Simulation summary

With PET-OMat-S (machine-learned potential), we obtain for Au2 Eu1 Ge2 (space group I4/mmm) a volume of the unit cell (Z = 2) of 214.6 Å³.
With r2SCAN, we obtain for HgZn34PtTe36 (space group Pmm2) a unit cell volume (72 atoms) of 2065 Å³ and a volume per atom of 28.68 Å³.
Calculations on Ag1 Ge1 In1 O4 (space group I-4) with r2SCAN yield a volume of the unit cell of 229.6 Å³ and a number of formula units Z of 2.
With r2SCAN+rVV10, we obtain for BaPb2Br2F4 (space group I4/mmm) a conventional cell volume of 378.5 Å³ and a number of formula units Z of 2.
Calculations on Cl5 I1 P3 Rh3 (space group P31m) with r2SCAN+D3(BJ) yield a unit cell volume (Z = 1) of 251.5 Å³ and a volume per atom of 20.96 Å³.
Calculations on Nb5 W1 (space group C2/m) with PET-MAD-S 1.6 (machine-learned potential) yield a unit cell volume of 213.9 Å³ and a number of formula units Z of 2.
With r2SCAN+rVV10, we obtain for orthorhombic barium digermanide a unit cell volume (24 atoms) of 718.6 Å³ and a volume per atom of 29.94 Å³.
With HSE06, we obtain for Ba3 In1 Sb4 Y1 (space group Pnma) a conventional cell volume (Z = 4) of 1371 Å³ and a volume per atom of 38.08 Å³.
With PBEsol+U, we obtain for strontium tungstate (space group R-3m) a unit cell volume (hexagonal axes, Z = 3) of 215.4 Å³ and a volume per atom of 11.97 Å³.
Calculations on Al4 As3 B4 N5 (space group P3m1) with WC yield a volume of the unit cell (16 atoms) of 183.6 Å³.
Calculations on La2CuTi3O10 (space group I-4m2) with r2SCAN+U yield a cell volume of 385.6 Å³ and a number of atoms in the cell of 32.
Calculations on Gd1 Mg5 Na1 O12 Sr5 (space group P2_1/m) with r2SCAN yield a unit cell volume (48 atoms) of 635.5 Å³ and a volume per atom of 13.24 Å³.
With PBE, we obtain for Al4 Ir3 Rh1 (space group Im-3m) a unit cell volume of 218.7 Å³ and a number of formula units Z of 2.
With PBE+D3(BJ), we obtain for Ag1 Bi1 In1 (space group Imm2) a unit cell volume of 146.2 Å³ and a number of atoms in the cell of 6.
With r2SCAN, we obtain for Ba2 Ca1 O5 Si1 (space group P-42m) a conventional cell volume (Z = 1) of 150.5 Å³.
Calculations on Si3 W2 Zr3 (space group P6_3/mcm) with MACE-MPA-0 (machine-learned potential) yield a unit cell volume of 270.7 Å³, a number of formula units Z of 2 and a volume per atom of 16.92 Å³.
With rMS-RPBEl, we obtain for Au3 Ge1 (space group I4/mmm) a volume of the unit cell of 138.7 Å³, a number of atoms in the cell of 8 and a volume per atom of 17.34 Å³.
Calculations on C1 Mo1 N1 Ta1 (space group Cm) with PBEsol yield a unit cell volume of 83.60 Å³, a number of atoms in the cell of 8 and a volume per atom of 10.45 Å³.
Calculations on ordered Mg0.5Zn0.5S0.75Te0.25 (space group P3m1) with PET-OMAD-S (machine-learned potential) yield a unit cell volume of 184.1 Å³, a number of atoms in the cell of 8 and a volume per atom of 23.02 Å³.
Calculations on Fe1 Pd1 S1 (space group P2_1/m) with r2SCAN yield a volume of the unit cell (6 atoms) of 85.80 Å³ and a volume per atom of 14.30 Å³.
With LDA, we obtain for Ir1 Pt2 Ti1 (space group P4/mmm) a volume of the conventional unit cell (Z = 1) of 57.26 Å³.
With r2SCAN, we obtain for Ir3 P1 Sm1 (space group I4mm) a volume of the conventional unit cell of 168.7 Å³, a number of atoms in the cell of 10 and a volume per atom of 16.87 Å³.
With PBE, we obtain for Ti2AlC MAX phase (space group P63/mmc) a volume of the unit cell (Z = 2) of 111.9 Å³.
Calculations on terbium vanadate (space group I4_1/amd) with optB88-vdW yield a volume of the conventional unit cell (24 atoms) of 326.2 Å³.
With PET-OMat-S (machine-learned potential), we obtain for MnP-type FeP (space group Pnma) a cell volume of 90.56 Å³ and a number of atoms in the cell of 8.
Calculations on Ca1 Ni1 O2 (space group P4/mmm) with r2SCAN yield a cell volume V (Z = 1) of 45.46 Å³ and a volume per atom of 11.37 Å³.
With WC, we obtain for Ag2 S2 Sr1 (space group P-3m1) a cell volume V of 107.9 Å³ and a number of formula units Z of 1.
With r2SCAN, we obtain for Mg4 Zr3 (space group I4/mmm) a unit cell volume (Z = 2) of 315.8 Å³.
Calculations on MgRu (space group P321) with r2SCAN yield a volume of the conventional unit cell (Z = 30) of 955.8 Å³.
With SevenNet-l3i5 (machine-learned potential), we obtain for CdZnO2 (space group P-4m2) a volume of the conventional unit cell (4 atoms) of 58.38 Å³.
With PBEsol, we obtain for BaMnAs (space group P4/nmm) a conventional cell volume of 155.2 Å³ and a number of formula units Z of 2.
Calculations on H2 Pd1 Rb6 (space group C2/m) with r2SCAN+rVV10 yield a cell volume (18 atoms) of 987.1 Å³.